| Formula | Symmetry | Method | R at λ = 450 nm [%] | R at λ = 550 nm [%] | R at λ = 633 nm [%] | R at λ = 650 nm [%] |
|---|---|---|---|---|---|---|
| LaIrPd | Imma | r2SCAN meta-GGA | 51 | 55 | 59 | 60 |
| BaMg2Pd2Ga2 | R-3m | r2SCAN meta-GGA | 36 | 60 | 65 | 65 |
| TaW2 | Fmmm | r2SCAN meta-GGA | 51 | 54 | 58 | 59 |
| Ba3Pd2As4 | C2/m | r2SCAN+rVV10 | 39 | 41 | 41 | 41 |
| Ti2V4C3P3 | C2/c | r2SCAN meta-GGA | 45 | 49 | 52 | 52 |
| ZrZn2Ge | I4/mmm | r2SCAN meta-GGA | 54 | 56 | 56 | 56 |
| MoSnSb | Fddd | r2SCAN meta-GGA | 49 | 47 | 45 | 45 |
| Sr2CaMg6 | P6/mmm | r2SCAN meta-GGA | 64 | 67 | 70 | 71 |